With r²SCAN+rVV10, we obtain for NiZrSe5 [P21/m] a net magnetic moment of 0.00 μB/formula unit. Calculations on Y7RuI12 [R-3] with r²SCAN+rVV10 yield a total magnetic moment of 1.01 μB/formula unit. With HSE, we obtain for Sc2Mn2Fe3CoC2 [Fmmm] (remark: another spin order may be lower) a net moment per formula unit of 14.38 μB. With r²SCAN, we obtain for tellurium(IV) oxide [P21/c] a total magnetic moment of 0.00 μB/formula unit. Calculations on Cu2HfVO4 [P4/mmm] with DFT-LDA (remark: another spin order may be lower) yield a total magnetic moment per formula unit of 2.21 μB. With r²SCAN, we obtain for Rb3Sr2PuO6 [C2/m] a magnetic moment per formula unit of 0.00 μB. With WC, we obtain for Fe2CoNi2 [I4mm] (remark: another spin order may be lower) a total magnetic moment of 7.77 μB per formula unit. Calculations on InGeO [R-3m] with r²SCAN yield a total spin moment of 0.00 μB per formula unit. Calculations on Li3MgZn2Sb3 [Imm2] with rev-vdW-DF2 yield a net moment of 0.00 μB/formula unit. Calculations on TiVO3 [R-3] with r²SCAN+U yield a magnetic moment per formula unit of 0.00 μB. Calculations on ThCo2Be2 [I4/mmm] with r²SCAN yield a magnetic moment of 0.00 μB per formula unit. With HSE, we obtain for KTmS2 [R-3m] (remark: other calculations of this phase find no net moment) a magnetic moment of 2.0 μB per formula unit. With r²SCAN+rVV10, we obtain for PtSnS4 [P-3m1] a total magnetic moment of 0.00 μB per formula unit. With r²SCAN, we obtain for RbTlBiF6 [P21/c] a total magnetic moment of 0.00 μB per formula unit. With r²SCAN+rVV10, we obtain for Sc4GaTe3 [P2/c] a magnetic moment per formula unit of 0.00 μB. With r²SCAN, we obtain for TaAlCo3Ni [R3m] (remark: another spin order may be lower) a magnetic moment of 3.70 μB per formula unit. With GGA-PBEsol, we obtain for BaNiC2 [P4/nmm] a magnetic moment per formula unit of 0.00 μB. With r²SCAN, we obtain for Mg2TaN3 [Cc] a magnetic moment of 0.00 μB/formula unit. Calculations on NdPd4H4 [I4/m] with r²SCAN+rVV10 (remark: 4f moments left out) yield a net magnetic moment of 0.00 μB per formula unit. Calculations on ReCo2Pd2 [I4/mmm] with r²SCAN yield a magnetic moment of 0.00 μB per formula unit. Calculations on Cu3Ge2Sb [P63/mmc] with r²SCAN yield a total magnetic moment per formula unit of 0.00 μB. Calculations on RbHfON [Pbca] with r²SCAN yield a magnetic moment of 0.00 μB/formula unit. With r²SCAN, we obtain for Be10O7N2 [R3m] a magnetic moment of 0.00 μB per formula unit. Calculations on InHf3N5 [Cmcm] with r²SCAN yield a net moment per formula unit of 0.00 μB. With GGA-PBEsol, we obtain for D03 Fe3Co a net magnetic moment of 9.02 μB per formula unit. Calculations on LiAg24Sr7F48 [Cmm2] with HSE (remark: the magnetic order is undecided) yield a total spin moment of 1.00 μB per formula unit. Calculations on CsTl2HgCl5 [I4/mcm] with GGA-PBE yield a net magnetic moment of 0.00 μB/formula unit. With r²SCAN+rVV10, we obtain for Hg2Tl7 [P-3m1] a total spin moment of 0.00 μB/formula unit. With HSE, we obtain for BiFe2AlO6 [R3] a total spin moment of 0.00 μB per formula unit. Calculations on La2Cu3Ga5 [P4mm] with r²SCAN yield a net moment of 0.00 μB/formula unit. With OFR2, we obtain for CoAg2Ni6Cu6 [Fmm2] (remark: another spin order may be lower) a total magnetic moment of 4.82 μB per formula unit. Calculations on Li4TeO5 [P-1] with HSE yield a total magnetic moment per formula unit of 0.00 μB.